We ran r2SCAN+rVV10 on a (0001) slab of MoSeS (P-3m1, trigonal) (terminated by S over Mo) and found that its E_cleav is 23.1 meV Å⁻² and its mean of the two principal surface stresses (tension positive) is 0.2 N/m.